| crystal | space group | functional | remark | net magnetic moment per formula unit [μB] |
|---|---|---|---|---|
| Cr2Cd2O5 | Ima2 | PBE+U | another spin order may be lower | 6.00 |
| SnRu2U2 | P4/mbm | PBEsol | - | 0.00 |
| Al2FeCr | Fm-3m | r²SCAN | - | 3.27 |
| Lu2Ba3O6 | I4/mmm | r²SCAN | - | 0.00 |
| Cu7Mn | I4/mmm | PBEsol | - | 0.00 |
| Ag3Sc2 | I4/mmm | r²SCAN | - | 0.00 |
| Mn2FeCa4C5 | C2/m | HSE06 | another spin order may be lower | 8.89 |
| NiAlO3 | R-3 | LDA | another spin order may be lower | 1.0 |
| Sr3YNiO6 | R-3c | PBE+U | another spin order may be lower | 1.00 |
| Al2Mg2O5 | P-1 | r²SCAN | - | 0.00 |
| CoRh2 | C2/m | r²SCAN | another spin order may be lower | 3.53 |
| gallium(III) arsenate | I-4 | r2SCAN+rVV10 | - | 0.00 |
| AlAg5Mn | P4/mmm | AM05 | - | 0.00 |
| AuV3B5 | P-3m1 | r²SCAN | - | 0.00 |
| Al3Ir2Mn | P4/mmm | PBEsol | other calculations of this phase find no net moment | 1.58 |
| cesium hexafluoroaurate(V) | R-3 | r²SCAN | - | 0.00 |